Computed values

When Tb3Au3Sb4 (I-43d) is calculated with r2SCAN meta-GGA, the unit cell volume (Z = 4) is 971.6 Å³. When SrTaPt (P4/nmm) is calculated with SevenNet-l3i5 (machine-learned potential) (remark: doubtful: it relaxed to a cell whose proportions differ from the given one's by over 8%), the cell volume is 144.6 Å³ and the number of atoms in the cell is 6. When Cs3SbBr2F6 (C2/m) is calculated with r2SCAN meta-GGA, the conventional cell volume is 803.8 Å³, the number of formula units Z is 2 and the volume per atom is 33.49 Å³. We ran AM05 on Pd5Ni (P4/mmm) and found that its cell volume is 83.10 Å³, its number of atoms in the cell is 6 and its volume per atom is 13.85 Å³.